Formula & Symmetry & System & Functional & Lattice thermal conductivity κ$_L$ of an individual 100 nm crystallite along the a axis [W/m·K] & Lattice contribution to the thermal conductivity along b within one grain of size 100 nm [W/m·K] & Lattice thermal conductivity along the c axis within a single 100 nm grain [W/m·K] \\
\hline
InBiTe$_2$ & No. 160 & at 300 K & r²SCAN+rVV10 & 0.58 & 0.58 & 0.38 \\
Fe$_2$Ge$_3$O$_8$ & No. 12 & at 600 K & r²SCAN+U & 3.7 & 5.1 & 5.7 \\
SrAl2As2 & R-3m & at 600 K & r²SCAN+rVV10 & 4.7 & 4.7 & 3.5 \\
ScLu$_{15}$O$_{24}$ & No. 5 & at 300 K & DFT (r2SCAN) & 4.6 & 4.8 & 4.8 \\
beta-Hf$_2$O$_9$P$_2$ & - & at 600 K & DFT (r2SCAN) & 3.0 & 2.2 & 2.3 \\
alpha-LaS$_2$ & No. 14 & at 600 K & DFT (r2SCAN) & 1.2 & 1.4 & 1.2 \\
VGaInF$_6$ & No. 149 & at 300 K & r²SCAN+U & 1.3 & 1.3 & 0.46 \\
MoCaO$_4$ & No. 141 & at 300 K & DFT (r2SCAN) & 2.5 & 2.5 & 1.9 \\
TiSrSi$_3$O$_9$ & No. 188 & at 300 K & DFT (r2SCAN) & 2.0 & 2.0 & 3.5 \\
PbGaO$_4$B & No. 62 & at 300 K & DFT (r2SCAN) & 1.8 & 3.2 & 2.1 \\
Ta$_2$O$_5$ & No. 63 & at 300 K & DFT (r2SCAN) & 8.7 & 2.8 & 3.0 \\
Mg2GaO2(BO3) & Pbam & at 600 K & DFT (r2SCAN) & 3.5 & 3.4 & 7.9 \\
MgGeB$_2$O$_6$ & No. 15 & at 300 K & DFT (r2SCAN) & 8.5 & 6.7 & 7.4 \\
gamma′-GaSe & R-3m & at 600 K & r²SCAN+rVV10 & 6.1 & 6.1 & 0.50 \\
Sn$_2$BeMgP$_4$ & No. 82 & at 300 K & DFT (r2SCAN) & 7.3 & 7.3 & 6.6 \\
SnLa$_2$SrO$_6$ & No. 148 & at 300 K & DFT (r2SCAN) & 2.5 & 2.5 & 1.8 \\